First-principles data

According to DFT-PBEsol, La5TlSe2S2 in Cm has a volume of the unit cell of 548.4 Å³, a number of atoms in the cell of 20 and a volume per atom of 27.42 Å³.
According to SCAN+rVV10, CaCuGaAl2 in I4mm, #107 has a volume of the unit cell of 181.5 Å³, a number of formula units Z of 2 and a volume per atom of 18.15 Å³.
According to DFT-r2SCAN, MgAuPb in F-43m, #216 has a volume of the unit cell (12 atoms) of 288.4 Å³.
At the DFT-HSE06 level, EuCuGe3 in I4mm, #107 shows a volume of the unit cell of 197.8 Å³ and a number of atoms in the cell of 10.